monoclinic C3H5NO [P2_1/c] was studied in HSE06, where its calculated direct gap Eg^dir equals 5.29 eV and its calculated band-gap energy (incl. SOC) equals 5.24 eV.
Within r2SCAN+rVV10 with HSE06 band edges, a F monovacancy in monoclinic Sb2F7 [P2_1/m] (site 2e at 0.85 0.25 0.79, in the growth that favours it most) (remark: further charges may be stable; From another starting structure this defect rearranged the whole cell, so a lower form exists, its energies are upper limits, and its levels may be wrong) is found to have an energy of defect formation with the Fermi level at the gap centre of 0.95 eV.
Within r2SCAN+D4, trigonal PtBi2 [P31m] is found to have a compression modulus of 52 GPa.
Within r2SCAN+U, rhombohedral magnesium manganese titanium oxide (MgMnTi2O6) [R3] is found to have a compression modulus of 177 GPa.
Within r2SCAN, the Sb 3d core level of orthorhombic TaSbO4 [Pnna] (reference: antimony, in space group 166) is found to have a binding energy relative to the valence band maximum of 528.63 eV, a core-level shift of 0.43 eV, an initial-state core-level shift of -1.23 eV and a final-state relaxation component of ΔBE of 1.66 eV.
Within r2SCAN+rVV10, a SrNbO3 (010) (Pnma)/SrTiO3 (100) (Pm-3m) junction is found to have a smallest cross-interface atomic separation of 2.07 Å and an interface dipole of -1.57 eV.
rhombohedral zinc oxide (ZnO) [R3m] (+1.5% uniaxial strain along [0001]) was studied in LAK, where its calculated minimum direct band gap equals 1.400 eV. Measurements on unstrained ZnO (wurtzite, P63mc) find a band gap of 3.2 eV.
rhombohedral ZnAlAsSe [R3m] was studied in r2SCAN+rVV10, where its BTE-calculated LTC along the a axis at 300 K using r2SCAN equals 20.42 W/mK, its κL along b at 300 K (r2SCAN, phonon BTE) equals 20.42 W/mK, its phonon thermal conductivity along the c axis at 300 K from r2SCAN Boltzmann transport calculations equals 16.88 W/mK, its mean free path above which phonons carry half of the heat at 300 K (Boltzmann transport, r²SCAN) equals 91.7 nm, its direction-averaged phonon thermal conductivity of the isotopically pure crystal at 300 K from the Boltzmann transport equation with r2SCAN equals 20.15 W/mK and its Γ_4ph/Γ_total of heat-carrying phonons at 300 K (r2SCAN, BTE) equals 12.6 %.